Calculated properties

Crystal, Symmetry, System, Functional, Remark, Result
SrGeO2S, No. 63, -, HSE06 hybrid DFT, -, calculated minimum direct energy gap 4.21 eV; calculated fundamental gap including spin–orbit effects 4.20 eV
ScGa3N4, Cm, "Ga vacancy, site 2a at 0.5 0 0.49, in the growth that favours it most", r2SCAN with HSE06 band edges, further charges may be stable, charge-state -3 formation energy (E_F at the VB maximum) 12.57 eV
Ca5FeSi6O18, P-1, -, r2SCAN+U, -, energy offset ΔE to the next same-spin valence band 1.94 eV; energy spacing ΔE between the α- and β-spin valence-band tops 1.24 eV
LaCoAsN, P4/nmm, "(101) surface, ending in La over Co", r2SCAN meta-GGA, -, displacement of surface lanthanum atoms away from the middle of the slab -0.32 Å